Simulation summary

crystal	symmetry	case	functional	remark	result
GaAu9Ag2	No. 123	-	r2SCAN	-	lightness (L*) 85; CIE 1976 a* coordinate 11; b* value 16; CIE 1976 a,b chroma 19
Sr3Cu2Fe2O5S2	I4/mmm	-	r2SCAN	-	√⟨u_c²⟩ of Sr at 298 K 0.102 angstrom; rms vibrational amplitude of strontium in a direction perpendicular to c at 298 K 0.085 angstrom; √⟨u_c²⟩ of Cu at 298 K 0.124 angstrom; rms vibrational amplitude of copper in a direction perpendicular to c at 298 K 0.137 angstrom; √⟨u_c²⟩ of Fe at 298 K 0.071 angstrom; rms vibrational amplitude of iron in a direction perpendicular to c at 298 K 0.069 angstrom
In4Ag2Ba	No. 65	-	r2SCAN	-	Ba-site Vzz 4.07 ×10²¹ V/m²; ηQ(Ba) 0.06; absolute value of the nuclear quadrupole coupling constant of barium 23.3 MHz; highest nuclear quadrupole resonance frequency of barium 11.6 MHz; Ag-site Vzz -3.54 ×10²¹ V/m²; ηQ(Ag) 0.24
IrInSn3	Pmma	-	r2SCAN	-	closest Ir–Sn contact distance 2.72 angstrom; closest Ir–In contact distance 2.78 angstrom
RbZnNiCl6	C2	-	r²SCAN+U+rVV10	-	me*[010] 1.6 m0
orthorhombic perovskite barium metatitanate	-	-	r2SCAN	-	self-trapped electron level depth 0.89 eV; EST (electron) 0.13 eV; depth of the self-trapped electron level on Ti 0.89 eV
dihafnium silicide (101)/hexagonal gallium nitride (10-10) stack	-	-	r²SCAN+rVV10	this method failed a lab check: work of separation	ideal work of separation 2.94 J/m²
hexagonal dysprosium sesquioxide	-	interstitial H, defect formation energy minimized over growth conditions	r²SCAN with HSE06 band edges	-	formation energy (EF = Eg/2) 1.57 eV